{"compound": "HgGeS", "space_group": "Pmmn", "system": "valence-band holes", "method": "HSE06 with spin–orbit coupling", "peak relaxation-time-normalized power factor at 300 K [×10¹⁰ W/(m K² s)]": 3.8, "peak relaxation-time-normalized power factor at 600 K [×10¹⁰ W/(m K² s)]": 9.9, "peak relaxation-time-normalized power factor at 900 K [×10¹⁰ W/(m K² s)]": 15}
{"compound": "Sr3AlSb3", "space_group": "Cmce", "system": "electrons", "method": "HSE06 with spin–orbit coupling", "peak relaxation-time-normalized power factor at 600 K [×10¹⁰ W/(m K² s)]": 14, "peak relaxation-time-normalized power factor at 900 K [×10¹⁰ W/(m K² s)]": 22}
{"compound": "BaSr2As2", "space_group": "P-3m1", "system": "negative charge carriers (e⁻)", "method": "HSE06 with spin–orbit coupling", "peak relaxation-time-normalized power factor at 300 K [×10¹⁰ W/(m K² s)]": 11, "peak relaxation-time-normalized power factor at 600 K [×10¹⁰ W/(m K² s)]": 31, "peak relaxation-time-normalized power factor at 900 K [×10¹⁰ W/(m K² s)]": 49}
{"compound": "Sr2CoTaO6", "space_group": "Fm-3m", "system": "holes", "method": "r2SCAN+U with spin–orbit coupling", "peak relaxation-time-normalized power factor at 300 K [×10¹⁰ W/(m K² s)]": 34, "peak relaxation-time-normalized power factor at 600 K [×10¹⁰ W/(m K² s)]": 64, "peak relaxation-time-normalized power factor at 900 K [×10¹⁰ W/(m K² s)]": 74}
{"compound": "Al2SiSe", "space_group": "I-42d", "system": "negative charge carriers (e⁻)", "method": "r2SCAN with spin–orbit coupling", "maximum PF/τ at 300 K with a Seebeck coefficient of at least 100 μV/K in magnitude [×10¹⁰ W/(m K² s)]": 6.4}
{"compound": "GaVO4", "space_group": "C2/m", "system": "valence-band holes", "method": "HSE06 with spin–orbit coupling", "peak relaxation-time-normalized power factor at 300 K [×10¹⁰ W/(m K² s)]": 19, "peak relaxation-time-normalized power factor at 600 K [×10¹⁰ W/(m K² s)]": 36, "peak relaxation-time-normalized power factor at 900 K [×10¹⁰ W/(m K² s)]": 46}
{"compound": "CdGa4As4S", "space_group": "R3m", "system": "negative charge carriers (e⁻)", "method": "HSE06 with spin–orbit coupling", "peak relaxation-time-normalized power factor at 300 K [×10¹⁰ W/(m K² s)]": 1.8, "peak relaxation-time-normalized power factor at 600 K [×10¹⁰ W/(m K² s)]": 6.4}
{"compound": "Rb2SiAs2", "space_group": "Ibam", "system": "negative charge carriers (e⁻)", "method": "r2SCAN with spin–orbit coupling", "maximum PF/τ at 300 K with a Seebeck coefficient of at least 100 μV/K in magnitude [×10¹⁰ W/(m K² s)]": 14}
{"compound": "ordered In0.75Ga0.25N", "space_group": "Cm", "system": "negative charge carriers (e⁻)", "method": "HSE06 with spin–orbit coupling", "peak relaxation-time-normalized power factor at 300 K [×10¹⁰ W/(m K² s)]": 1.2, "peak relaxation-time-normalized power factor at 600 K [×10¹⁰ W/(m K² s)]": 3.4, "peak relaxation-time-normalized power factor at 900 K [×10¹⁰ W/(m K² s)]": 6.1}
{"compound": "RbCd(CO3)F", "space_group": "P-6m2", "system": "holes", "method": "HSE06 with spin–orbit coupling", "remark": "The holes are so heavy that they may hop rather than move in bands, which the calculation assumes", "peak relaxation-time-normalized power factor at 300 K [×10¹⁰ W/(m K² s)]": 14, "peak relaxation-time-normalized power factor at 600 K [×10¹⁰ W/(m K² s)]": 25, "peak relaxation-time-normalized power factor at 900 K [×10¹⁰ W/(m K² s)]": 26}
{"compound": "Na2Ba2B10O17(OH)2", "space_group": "C2", "system": "negative charge carriers (e⁻)", "method": "r2SCAN with spin–orbit coupling", "peak relaxation-time-normalized power factor at 300 K [×10¹⁰ W/(m K² s)]": 3.3, "peak relaxation-time-normalized power factor at 600 K [×10¹⁰ W/(m K² s)]": 8.8, "peak relaxation-time-normalized power factor at 900 K [×10¹⁰ W/(m K² s)]": 14}
{"compound": "half-Heusler YPdSb", "space_group": "F-43m", "system": "electrons", "method": "r2SCAN with spin–orbit coupling", "remark": "The undoped crystal's own electrons and holes change the coefficient by 10 μV/K or more up to 10¹⁸ per cm³ at 300 K, up to 10²⁰ at 600 K and up to 10²⁰ at 900 K, and the second set's often at heavier doping and lower temperature too. Those values, of which some even have their sign reversed, hang on the gap, and on giving electrons and holes the same relaxation time. HSE06 gives these bands a gap of 0.34 eV", "peak relaxation-time-normalized power factor at 300 K [×10¹⁰ W/(m K² s)]": 22, "peak relaxation-time-normalized power factor at 600 K [×10¹⁰ W/(m K² s)]": 53, "peak relaxation-time-normalized power factor at 900 K [×10¹⁰ W/(m K² s)]": 89}